Computed values

r²SCAN run on orthorhombic RbLi6(BO3)2F (Pnma) finished: E_hull = 5 meV atom⁻¹, cohesive energy Ec = 5.00 eV per atom, theoretical density = 2.56 g/cm3